Ta2Co3Ag2 [No. 160] was studied in MACE-MPA-0 (machine-learned potential), where its unit cell volume (hexagonal axes, 21 atoms) equals 318.6 Å³ and its volume per atom equals 15.17 Å³.
Within r2SCAN+rVV10, MoP2O8 [P21212] is found to have a unit cell volume (Z = 2) of 272.4 Å³ and a volume per atom of 12.38 Å³.
Sc6Zr2O [P-3m1] was studied in DFT (r2SCAN), where its cell volume equals 193.1 Å³ and its number of atoms in the cell equals 9.
mercury(II) telluride [No. 136] was studied in PBE0, where its volume of the conventional unit cell equals 296.6 Å³, its number of formula units Z equals 4 and its volume per atom equals 37.08 Å³.
Within PET-MAD-S 1.6 (machine-learned potential), Cu2AsF [No. 115] is found to have a cell volume V (4 atoms) of 60.92 Å³ and a volume per atom of 15.23 Å³.
Within vdW-DF2, YbP [Fm-3m] is found to have a unit cell volume (8 atoms) of 192.9 Å³ and a volume per atom of 24.11 Å³.
ordered ScIn2Te1.5S2.5 [No. 6] was studied in r2SCAN+D3(BJ), where its cell volume equals 387.2 Å³ and its number of atoms in the cell equals 14.
Within DFT (r2SCAN), HfZr2C [No. 8] is found to have a unit cell volume of 2652 Å³ and a number of formula units Z of 36.
InSn [No. 221] was studied in DFT (r2SCAN), where its volume of the conventional unit cell (2 atoms) equals 53.94 Å³.
Within hybrid DFT (HSE06), Ge3P4 [No. 62] is found to have a cell volume (Z = 4) of 761.0 Å³.
Within PET-OMAD-S (machine-learned potential), Li2ZnSnS4 [No. 121] is found to have a volume of the unit cell (Z = 2) of 331.7 Å³.
Within DFT-LDA, Cu3PSe4 [P-43m] is found to have a volume of the conventional unit cell of 159.1 Å³ and a number of formula units Z of 1.